DFT results

We ran r²SCAN on AlFe2Si2 (P-3m1) and found that its density is 5.294 g/cm³, its mean distance to the nearest neighbour is 2.284 Å, its lattice constant a is 3.920 Å, its lattice constant c is 4.592 Å and its mean distance from the Fe site to its 8 nearest neighbours is 2.377 Å. We ran PBE0 on Ti on Mg's site next to a vacancy of O in MgO (Fm-3m) (remark: Ti_Mg–v_O(+4) may not be converged) and found that its binding energy (positive if they attract) (Ti_Mg(+2) + v_O(+2) → Ti_Mg–v_O(+4)) is -1.92 eV. We ran r²SCAN on the 121Sb Mössbauer spectrum of Ru6SbSc5 (Immm) and found that its isomer shift against InSb (Sb) is 3.43 mm/s, its quadrupole coupling (Sb) is 0.80 mm/s, its field gradient Vzz (Sb) is -1.83 ×10²¹ V/m² and its field gradient's asymmetry (Sb) is 0.17. We ran r2SCAN+SOC on CrSe4SnZn (Imma) and found that its magnetic anisotropy constant is 0.38 MJ/m³, its magnetic anisotropy energy is 0.38 meV per magnetic atom, its magnetic anisotropy field is 4.5 T, its magnetic hardness parameter is 3.25, its bound on the energy product is 9 kJ/m³ and its spin magnetisation is 0.21 T.